tetragonal Ni6SbZr (space group P4/mmm) by SevenNet-l3i5 (machine-learned potential) → volume 13.0 Å³ per atom
orthorhombic InN3SiSn (space group Pmn21) by r²SCAN+rVV10 → volume 14.3 Å³ per atom